* FeRu3Si4 (space group R3): DFT (r2SCAN) unit cell volume (hexagonal axes) 300.5 Å³, number of atoms in the cell 24
* Pb$_2$MgCa$_2$Sr (space group Pmn2$_1$): DFT (PBE) unit cell volume (12 atoms) 414.7 Å³, volume per atom 34.56 Å³
* FeCaSi$_2$O$_6$ (space group C2/c): DFT (PBE) unit cell volume 459.2 Å³, number of atoms in the cell 40, volume per atom 11.48 Å³
* CuCd (space group Amm2): DFT (PBEsol) (remark: doubtful) unit cell volume (4 atoms) 66.37 Å³, volume per atom 16.59 Å³
* Mg$_2$CdTe$_3$ (space group Cc): DFT (r2SCAN) unit cell volume 822.2 Å³, number of formula units Z 4
* AlBCS (space group P3m1): rVV10 unit cell volume 49.04 Å³, number of atoms in the cell 4
* SnTiRu$_2$ (space group P4/mmm): DFT (r2SCAN) unit cell volume 61.32 Å³, number of formula units Z 1, volume per atom 15.33 Å³
* Chevrel-phase Mo$_3$Se$_4$: r2SCAN+rVV10 unit cell volume (hexagonal axes) 898.0 Å³, number of formula units Z 6
* Ca$_3$SrO$_4$ (space group Pm$\bar{3}$m): DFT (r2SCAN) unit cell volume 117.6 Å³, number of formula units Z 1, volume per atom 14.70 Å³
* Al$_4$Si$_2$SeS (space group I$\bar{4}$): MACE-MPA-0 (machine-learned potential) unit cell volume 361.6 Å³, number of formula units Z 2
* BaSrTe2 (space group P4/mmm): TPSSh unit cell volume (4 atoms) 163.8 Å³
* SrRuSbO6 (space group P-31m): DFT (r2SCAN) unit cell volume (18 atoms) 254.5 Å³